{"compound": "aluminum orthoniobate", "space_group": "Cmmm", "method": "RPA@r2SCAN", "energy of formation [eV/atom]": -2.97}